Simulation summary

Within r2SCAN meta-GGA, monoclinic lithium europium tetraphosphate (LiEuP<sub>4</sub>O<sub>12</sub>) (C2/c) (temperature: 600 K) is found to have a lattice thermal conductivity of 1.6 W/(m K), an isotopically pure lattice thermal conductivity of 1.6 W/(m K), a lattice thermal conductivity in 100 nm grains of 1.5 W/(m K), a lattice thermal diffusivity of 0.58 mm²/s, an isochoric heat capacity of 2.80 MJ/(m³ K) and a heat capacity weighted anharmonic linewidth percent of frequency of 4.1.
Within HSE06 + spin-orbit coupling, holes in TiGeO3 (I4/m) is found to have a highest power factor over relaxation time (300 K) of 6.6 ×10¹⁰ W/(m K² s), a highest power factor over relaxation time (600 K) of 19 ×10¹⁰ W/(m K² s) and a highest power factor over relaxation time (900 K) of 28 ×10¹⁰ W/(m K² s).
Within r2SCAN+D3(BJ)-ATM, triclinic BLiO<sub>3</sub>Zn (P-1) is found to have an electron effective mass of 0.52 electron masses.
Within r2SCAN+rVV10 with HSE06 band edges, Ba vacancy in Ba2YAlSe5 (P-1) (site 2i at 0.13 0.48 0.29) (remark: further charges may be stable) is found to have a zero phonon line (electron capture at charge -1) of 1.70 eV, a relaxation energy (electron capture at charge -1) of 0.56 eV, a mean phonon energy (electron capture at charge -1) of 24 meV, a lower bound on the Huang Rhys factor (electron capture at charge -1) of 23.2, a classical barrier to nonradiative capture (electron capture at charge -1) of 0.58 eV and an emission peak if radiative (electron capture at charge -1) of 1.14 eV.
Within HSE06 + spin-orbit coupling, holes in irarsite (AsIrS) (P2<sub>1</sub>3) is found to have a Seebeck coefficient at 300 K (doping 1e+18 per cm³) of 560 μV/K, a Seebeck coefficient at 300 K (doping 1e+19 per cm³) of 363 μV/K, a Seebeck coefficient at 300 K (doping 1e+20 per cm³) of 176 μV/K and a Seebeck coefficient at 300 K (doping 1e+21 per cm³) of 69 μV/K.
Within r2SCAN meta-GGA, tetragonal La<sub>5</sub>Zn<sub>3</sub> (I4/mcm) is found to have an electrons per atom (filled shells, La 5d) of 2.6, a band centre from the Fermi level (filled shells, La 5d) of -1.16 eV, an electrons per atom (filled shells, La 4f) of 0.1, a band centre from the Fermi level (filled shells, La 4f) of -0.70 eV, an electrons per atom (filled shells, Zn 3d) of 9.9 and a band centre from the Fermi level (filled shells, Zn 3d) of -6.98 eV.
Within r2SCAN+D3(BJ), monoclinic HgIn<sub>2</sub>Se<sub>3</sub>Te (Cm) is found to have an energy of mixing from HgIn2Se4 and HgIn2Te4 in the P-42m structure of 5.615 meV/atom.
orthorhombic C<sub>4</sub>Hf<sub>9</sub>N<sub>6</sub> (Cmcm) was studied in r2SCAN meta-GGA, where its shear modulus equals 140 GPa and its Young's modulus equals 351 GPa.
Within r2SCAN meta-GGA, tetragonal cadmium orthogermanate (Cd<sub>2</sub>GeO<sub>4</sub>) (I-42m) is found to have a theoretical smallest direct gap of 2.070 eV.
boron replacing germanium at the interface between NiGe(001) and Ge(001) (impurity sheet density 1.03×10¹⁴ cm⁻²) was studied in r2SCAN meta-GGA (remark: another sort of site lies lower; the contact is strongly strained; an idealized interface; this method failed its lab check), where its energy relative to the main interface site (in place of Ge, in the second atomic layer of NiGe) equals 0.00 eV and its energy relative to the main interface site (in place of Ge, in the interior of NiGe) equals 0.82 eV.
triclinic Ga<sub>2</sub>O<sub>11</sub>Si<sub>4</sub> (P1) was studied in r2SCAN+rVV10, where its lattice thermal conductivity in its best direction at 300 K by the Boltzmann equation in r2SCAN equals 10.00 W/(m K).
trigonal Au<sub>2</sub>MgSrZn<sub>2</sub> (P-3m1) was studied in SCAN+rVV10, where its formation energy equals -0.7 eV per atom.